DFT results

Compound	Space group	Method	Result
LaCBr	#12	r2SCAN+rVV10	magnetic moment 0.00 μB/formula unit
Ta2NbN3	#189	r2SCAN	total magnetic moment per formula unit 0.00 μB
CeNi2As2	I4/mmm	r2SCAN	total magnetic moment per formula unit 0.00 μB
Si5O(AsO4)6	R-3	r2SCAN	total spin moment 0.00 μB/formula unit
CrRh2	C2/m	PBEsol	total spin moment per formula unit 0.00 μB
FeCu4Zn5	#123	r2SCAN	total magnetic moment per formula unit 2.5 μB
PtS2	#166	r2SCAN+D4	magnetic moment 0.00 μB/formula unit
ZnIn6As4Se4	F-43m	r2SCAN+rVV10	magnetic moment 0.00 μB/formula unit